First-principles data

Within first-order quasi-harmonic phonons in HSE06 (with r2SCAN's k-mesh correction), Rh$_{4}$RuLa$_{2}$B$_{4}$ (space group Fmmm, orthorhombic) is found to have a coefficient of linear thermal expansion α$_{L}$ at 300 K, averaged over directions (HSE06 hybrid functional) of 7.1 10⁻⁶/K, an average linear CTE (300–1000 K, HSE06) of 8.0 10⁻⁶/K, a mode-averaged Gruneisen parameter ⟨γ⟩ from HSE06 at T = 300 K of 1.67, a rate of pressure rise with temperature at constant volume (HSE06, 300 K) of 4.09 MPa/K, a B$_{Reuss}$ at 300 K from HSE06 of 189.1 GPa and an isobaric molar heat capacity at 300 K using the HSE06 hybrid functional of 231 J/(mol K).
Ti$_{2}$GeC MAX phase was studied in first-order quasi-harmonic phonons in HSE06 (with r2SCAN's k-mesh correction), where its coefficient of linear thermal expansion α$_{L}$ at 300 K, averaged over directions (HSE06 hybrid functional) equals 7.7 10⁻⁶/K, its average linear CTE (300–1000 K, HSE06) equals 8.88 10⁻⁶/K, its mode-averaged Gruneisen parameter ⟨γ⟩ from HSE06 at T = 300 K equals 1.57, its rate of pressure rise with temperature at constant volume (HSE06, 300 K) equals 3.94 MPa/K, its B$_{Reuss}$ at 300 K from HSE06 equals 167.1 GPa and its isobaric molar heat capacity at 300 K using the HSE06 hybrid functional equals 80.4 J/(mol K). In experiments on it, the linear thermal expansion coefficient is 10.3 10⁻⁶/K (211 MAX phase, along a, high-temperature diffraction) and the bulk modulus is 211 GPa (298 K, compression).
CuLaO$_{2}$ (space group P6$_{3}$/mmc, hexagonal) was studied in first-order quasi-harmonic phonons in HSE06 (with r2SCAN's k-mesh correction), where its coefficient of linear thermal expansion α$_{L}$ at 300 K, averaged over directions (HSE06 hybrid functional) equals 4.9 10⁻⁶/K, its average linear CTE (300–1000 K, HSE06) equals 5.9 10⁻⁶/K, its mode-averaged Gruneisen parameter ⟨γ⟩ from HSE06 at T = 300 K equals 0.80, its rate of pressure rise with temperature at constant volume (HSE06, 300 K) equals 1.54 MPa/K, its B$_{Reuss}$ at 300 K from HSE06 equals 103.6 GPa and its isobaric molar heat capacity at 300 K using the HSE06 hybrid functional equals 84.4 J/(mol K). When CuLaO2 (delafossite, R-3m) is measured, the bulk modulus is 154 GPa (powder, 298 K, 3rd-order Birch-Murnaghan fit, high-pressure XRD).
Within first-order quasi-harmonic phonons in HSE06 (with r2SCAN's k-mesh correction), ZrCuNS (space group R-3m, rhombohedral) is found to have a coefficient of linear thermal expansion α$_{L}$ at 300 K, averaged over directions (HSE06 hybrid functional) of 11.8 10⁻⁶/K, an average linear CTE (300–1000 K, HSE06) of 12.8 10⁻⁶/K, a mode-averaged Gruneisen parameter ⟨γ⟩ from HSE06 at T = 300 K of 2.01, a rate of pressure rise with temperature at constant volume (HSE06, 300 K) of 4.91 MPa/K, a B$_{Reuss}$ at 300 K from HSE06 of 134.6 GPa and an isobaric molar heat capacity at 300 K using the HSE06 hybrid functional of 86.0 J/(mol K).
Within first-order quasi-harmonic phonons in HSE06 (with r2SCAN's k-mesh correction), HgBeTe2 (space group I-42d) is found to have a coefficient of linear thermal expansion α$_{L}$ at 300 K, averaged over directions (HSE06 hybrid functional) of 9.3 10⁻⁶/K, an average linear CTE (300–1000 K, HSE06) of 10.2 10⁻⁶/K, a mode-averaged Gruneisen parameter ⟨γ⟩ from HSE06 at T = 300 K of 1.01, a rate of pressure rise with temperature at constant volume (HSE06, 300 K) of 1.36 MPa/K, a B$_{Reuss}$ at 300 K from HSE06 of 47.8 GPa and an isobaric molar heat capacity at 300 K using the HSE06 hybrid functional of 92.0 J/(mol K).
Within first-order quasi-harmonic phonons in HSE06 (with r2SCAN's k-mesh correction), FeSi-type OsSi (space group P213) is found to have a coefficient of linear thermal expansion α$_{L}$ at 300 K, averaged over directions (HSE06 hybrid functional) of 4.1 10⁻⁶/K, an average linear CTE (300–1000 K, HSE06) of 4.5 10⁻⁶/K, a mode-averaged Gruneisen parameter ⟨γ⟩ from HSE06 at T = 300 K of 1.12, a rate of pressure rise with temperature at constant volume (HSE06, 300 K) of 2.98 MPa/K, a B$_{Reuss}$ at 300 K from HSE06 of 242.0 GPa and an isobaric molar heat capacity at 300 K using the HSE06 hybrid functional of 42.8 J/(mol K).
Nb$_{3}$S$_{2}$ (space group I4/mmm, tetragonal) was studied in first-order quasi-harmonic phonons in HSE06+D3 (with r2SCAN's k-mesh correction) (remark: relaxed again to a c axis 7% shorter than its try's), where its coefficient of linear thermal expansion α$_{L}$ at 300 K, averaged over directions (HSE06 hybrid functional) equals 8.35 10⁻⁶/K, its average linear CTE (300–1000 K, HSE06) equals 9.0 10⁻⁶/K, its mode-averaged Gruneisen parameter ⟨γ⟩ from HSE06 at T = 300 K equals 1.60, its rate of pressure rise with temperature at constant volume (HSE06, 300 K) equals 3.85 MPa/K and its isobaric molar heat capacity at 300 K using the HSE06 hybrid functional equals 114.0 J/(mol K).
Within first-order quasi-harmonic phonons in HSE06 (with r2SCAN's k-mesh correction), Ga$_{3}$In$_{2}$O$_{6}$N (space group R3m, rhombohedral) is found to have a coefficient of linear thermal expansion α$_{L}$ at 300 K, averaged over directions (HSE06 hybrid functional) of 5.4 10⁻⁶/K, an average linear CTE (300–1000 K, HSE06) of 6.8 10⁻⁶/K, a mode-averaged Gruneisen parameter ⟨γ⟩ from HSE06 at T = 300 K of 1.14, a rate of pressure rise with temperature at constant volume (HSE06, 300 K) of 3.09 MPa/K, a B$_{Reuss}$ at 300 K from HSE06 of 189.0 GPa and an isobaric molar heat capacity at 300 K using the HSE06 hybrid functional of 229 J/(mol K).
Within first-order quasi-harmonic phonons in HSE06 (with r2SCAN's k-mesh correction), ordered Ga$_{0.75}$Al$_{0.25}$N (space group Pm, monoclinic) is found to have a coefficient of linear thermal expansion α$_{L}$ at 300 K, averaged over directions (HSE06 hybrid functional) of 3.5 10⁻⁶/K, an average linear CTE (300–1000 K, HSE06) of 5.1 10⁻⁶/K, a mode-averaged Gruneisen parameter ⟨γ⟩ from HSE06 at T = 300 K of 0.83, a rate of pressure rise with temperature at constant volume (HSE06, 300 K) of 2.08 MPa/K, a B$_{Reuss}$ at 300 K from HSE06 of 196.9 GPa and an isobaric molar heat capacity at 300 K using the HSE06 hybrid functional of 33.8 J/(mol K).
yttrium orthoniobate (YNbO4) (space group I4$_{1}$/amd, tetragonal) was studied in first-order quasi-harmonic phonons in HSE06 (with r2SCAN's k-mesh correction), where its coefficient of linear thermal expansion α$_{L}$ at 300 K, averaged over directions (HSE06 hybrid functional) equals 4.6 10⁻⁶/K, its average linear CTE (300–1000 K, HSE06) equals 5.5 10⁻⁶/K, its mode-averaged Gruneisen parameter ⟨γ⟩ from HSE06 at T = 300 K equals 0.82, its rate of pressure rise with temperature at constant volume (HSE06, 300 K) equals 1.80 MPa/K, its B$_{Reuss}$ at 300 K from HSE06 equals 130.1 GPa and its isobaric molar heat capacity at 300 K using the HSE06 hybrid functional equals 115.8 J/(mol K).
ZrY$_{2}$O$_{5}$ (space group Pnma, orthorhombic) was studied in first-order quasi-harmonic phonons in HSE06 (with r2SCAN's k-mesh correction), where its coefficient of linear thermal expansion α$_{L}$ at 300 K, averaged over directions (HSE06 hybrid functional) equals 8.7 10⁻⁶/K, its average linear CTE (300–1000 K, HSE06) equals 9.9 10⁻⁶/K, its mode-averaged Gruneisen parameter ⟨γ⟩ from HSE06 at T = 300 K equals 1.70, its rate of pressure rise with temperature at constant volume (HSE06, 300 K) equals 4.69 MPa/K, its B$_{Reuss}$ at 300 K from HSE06 equals 176.4 GPa and its isobaric molar heat capacity at 300 K using the HSE06 hybrid functional equals 159.2 J/(mol K).
Within first-order quasi-harmonic phonons in HSE06 (with r2SCAN's k-mesh correction), ZnNi$_{3}$Y$_{4}$ (space group Pmm2, orthorhombic) is found to have a coefficient of linear thermal expansion α$_{L}$ at 300 K, averaged over directions (HSE06 hybrid functional) of 12.7 10⁻⁶/K, an average linear CTE (300–1000 K, HSE06) of 13.2 10⁻⁶/K, a mode-averaged Gruneisen parameter ⟨γ⟩ from HSE06 at T = 300 K of 1.39, a rate of pressure rise with temperature at constant volume (HSE06, 300 K) of 2.70 MPa/K, a B$_{Reuss}$ at 300 K from HSE06 of 68.8 GPa and an isobaric molar heat capacity at 300 K using the HSE06 hybrid functional of 200.0 J/(mol K).